Simulation summary

- Cs2BeMn2Se4 (P42/nnm), element: Mn: r2SCAN+U+V mean U_LR (r2SCAN) 5.00 eV, average intersite interaction V with the ligands from r2SCAN linear-response theory 0.25 eV